Calculated properties

Zinc on the copper site complexed with zinc on the copper site (Zn_Cu–Zn_Cu) in cuprite Cu₂O was studied in HSE06 (remark: the host may rearrange around Zn_Cu–Zn_Cu(-1)), where its binding energy (positive if they attract) (Fermi level at the conduction band's bottom) equals 0.99 eV.
Within r2SCAN shifted to the HSE06 gap + spin-orbit coupling, monoclinic Ba₂Bi₂O₂Te₃ in C2/m is found to have a refractive index at 589 nm (at 5° from c) of 2.73, a refractive index at 589 nm (along b) of 4.32 and a refractive index at 589 nm (nearly perpendicular to the bc plane) of 5.84.
Within r²SCAN, rhombohedral Ti₆Co₇ in R-3m is found to have a states at the Fermi level of 0.85 per eV per atom.
Within r²SCAN, Ag2F5 in P-1 is found to have a highest phonon frequency of 602 cm-1, a highest longitudinal phonon frequency at gamma of 602 cm-1, a mean phonon frequency of 244 cm-1, a Debye temperature of the mean phonon frequency of 467 K, a widest phonon gap of 34 cm-1 and a zero point energy of 45.3 meV/atom.
KPd2O3 in R-3m was studied in HSE06 + spin-orbit coupling, where its undoped conductivity over relaxation time (a, 900 K) equals 0.00056 ×10¹⁸ per Ω m s and its undoped conductivity over relaxation time (c, 900 K) equals 4.4e-06 ×10¹⁸ per Ω m s.
orthorhombic SrMgPtZn₂ in Imm2 was studied in r²SCAN, where its energy of formation equals -0.52 eV per atom.
Within PET-OMat-S (machine-learned potential), rhombohedral CaAgAl₄Ge₂ in R-3m is found to have a lowest optical phonon at the zone centre (negative if imaginary) of 55.54 cm⁻¹.
the (010) orthorhombic HgZn₃Te₄ surface in Pmn2₁ (HgZnTe-terminated, with Te beneath, from the bulk band edges) was studied in HSE06, where its surface electron affinity equals 3.85 eV.